Computed values

When Ni$_{14}$RhV in Amm2, no. 38 is calculated with r²SCAN+SOC, the theoretical maximum energy product is 66 kJ/m³ and the spin-only magnetisation is 0.57 T.

When As$_{2}$TiV in Pmc2$_{1}$, no. 26 is calculated with hybrid DFT (HSE06), the electronic DOS in a window of about ±0.2 eV centered on the Fermi energy is 0.442 states/eV per atom.

Experiment gives Y3Fe5O12 (Ia-3d) a band gap of 2.8 eV. We ran r²SCAN+U on yttrium iron garnet (Y$_{3}$Fe$_{5}$O$_{12}$) and found that its calculated energy gap is 2.24 eV.

When PrCo12B6 in R-3m is calculated with DFT (r2SCAN), the mean net atomic charge of Pr from Bader analysis is 1.70 e, the mean net atomic charge of Co from Bader analysis is 0.05 e and the mean net atomic charge of B from Bader analysis is -0.39 e.